Calculated properties

With optB88-vdW, we obtain for trigonal Ba₃SnI₈ [P3m1] a unit cell volume of 574.5 Å³ and a number of formula units Z of 1.